Computed values

DFT (r2SCAN) gives Si₃Ge₂Sn [I4̄m2, no. 119] (under uniaxial strain of -3.6% in the [001] direction) an energy relative to the unstrained cell of 9.685 meV/atom and a uniaxial stress, positive in tension of -3.549 GPa.
EAM (force field) predicts that AlMo₅ [Cmmm, no. 65] (biaxially strained by +0.75% in the (010) plane) has an energy relative to the unstrained cell of 1.973 meV/atom and a mean in-plane stress, positive in tension of 2.614 GPa.
SOGGA11 gives hexagonal MoSi₂ (under uniaxial strain of +3% in the [0001] direction) an energy relative to the unstrained cell of 10.30 meV/atom and a uniaxial stress, positive in tension of 7.872 GPa.
vdW-DF2 gives Mo₂W₂Se₇S [Cm, no. 8] (under uniaxial strain of -1.5% in the [001] direction) an energy relative to the unstrained cell of 2.284 meV/atom and a uniaxial stress, positive in tension of -2.072 GPa.
DFT (PBEsol) gives LaYCu₂S₄ [P3̄m1, no. 164] (+1.5% biaxial strain in (112̄0), no Poisson relaxation) an energy relative to the unstrained cell of 5.887 meV/atom and a mean in-plane stress, positive in tension of 2.278 GPa.
Tersoff (force field) gives ST12 Ge (+3% biaxial strain in (100), no Poisson relaxation) an energy relative to the unstrained cell of 10.04 meV/atom and a mean in-plane stress, positive in tension of 2.466 GPa.
EAM (force field) gives TaNi [P4/nmm] (-0.75% biaxial strain in the (001) plane) an energy relative to the unstrained cell of 0.409 meV/atom and a mean in-plane stress, positive in tension of -0.629 GPa.
GFN1-xTB (tight binding) gives GaN (biaxially strained by +2% in the (112̄0) plane) an energy relative to the unstrained cell of 6.267 meV/atom and a mean in-plane stress, positive in tension of 3.767 GPa.
rVV10 gives galena (PbS) ([110]–[001] shear strain: +4.5%) an energy relative to the unstrained cell of 3.341 meV/atom and a shear stress of 0.867 GPa.
rVV10 predicts that HgSe [Pnma, no. 62] (biaxially strained by -1.5% in the (100) plane) has an energy relative to the unstrained cell of 2.184 meV/atom and a mean in-plane stress, positive in tension of -0.779 GPa.
DFT (LDA) predicts that ordered Sn₀.₅Ge₂.₅N₄ [F4̄3m, no. 216] (biaxially strained by -1.6% in the (001) plane) has an energy relative to the unstrained cell of 6.181 meV/atom and a mean in-plane stress, positive in tension of -6.222 GPa.
optPBE-vdW predicts that PbB₂SnO₆ [R3̄, no. 148] (uniaxial ε_[0001] = +3%, ε_⊥ = 0) has an energy relative to the unstrained cell of 3.281 meV/atom and a uniaxial stress, positive in tension of 3.155 GPa.
r²SCAN+rVV10 gives ordered Ge₀.₆₂₅Si₀.₃₇₅ [Pm, no. 6] (biaxially strained by +2.4% in the (001) plane) an energy relative to the unstrained cell of 14.79 meV/atom and a mean in-plane stress, positive in tension of 4.405 GPa.
GFN1-xTB (tight binding) gives Al₅B₂P₂As₅ [R3m, no. 160] (biaxially strained by +2% in the (0001) plane) an energy relative to the unstrained cell of 7.425 meV/atom and a mean in-plane stress, positive in tension of 3.009 GPa.
DFT (r2SCAN) gives PbGe3Si14C2 [Pm] (+2% biaxial strain in the (100) plane) an energy relative to the unstrained cell of 10.02 meV/atom and a mean in-plane stress, positive in tension of 4.063 GPa.
PET-MAD-S 1.6 (machine-learned potential) gives SrPdF6 [Fm-3m] (+3% biaxial strain in the (001) plane) an energy relative to the unstrained cell of 13.39 meV/atom and a mean in-plane stress, positive in tension of 3.265 GPa.
DFT (LDA) gives Hg₂Zn₄S₃Se₃ [P3m1, no. 156] (uniaxial ε_[0001] = +2%, ε_⊥ = 0) an energy relative to the unstrained cell of 3.313 meV/atom and a uniaxial stress, positive in tension of 2.546 GPa.
MACE-MPA-0 (machine-learned potential) predicts that MgAl₂O₄ spinel [Fd3̄m, no. 227] (-1.5% biaxial strain in (110), no Poisson relaxation) has an energy relative to the unstrained cell of 6.398 meV/atom and a mean in-plane stress, positive in tension of -7.290 GPa.
PET-OMAD-S (machine-learned potential) gives Ag₂Al₂Se₃Te [C2, no. 5] (biaxially strained by -1% in the (001) plane) an energy relative to the unstrained cell of 1.094 meV/atom and a mean in-plane stress, positive in tension of -0.675 GPa.
optB88-vdW predicts that In₄N₂PAs [I4̄, no. 82] (biaxially strained by +3% in the (001) plane) has an energy relative to the unstrained cell of 9.692 meV/atom and a mean in-plane stress, positive in tension of 2.402 GPa.
MS0 gives ordered Sc₀.₅Al₀.₅N [P3m1, no. 156] (biaxially strained by -0.8% in the (0001) plane) an energy relative to the unstrained cell of 1.486 meV/atom and a mean in-plane stress, positive in tension of -1.941 GPa.
DFT (r2SCAN) predicts that Ba₂AuN [Cmcm, no. 63] (biaxially strained by +2% in the (001) plane) has an energy relative to the unstrained cell of 4.262 meV/atom and a mean in-plane stress, positive in tension of 1.327 GPa.
DFT (r2SCAN) gives Cu2Sb-type MnAlGe [P4/nmm, no. 129] (under uniaxial strain of -1% in the [100] direction) (remark: doubtful) an energy relative to the unstrained cell of 0.591 meV/atom and a uniaxial stress, positive in tension of -1.207 GPa.
rigid-ion Morse (force field) predicts that Sr₂SnO₄ [P4₂/ncm, no. 138] (under uniaxial strain of -1% in the [001] direction) (remark: doubtful) has an energy relative to the unstrained cell of 0.737 meV/atom and a uniaxial stress, positive in tension of -1.539 GPa.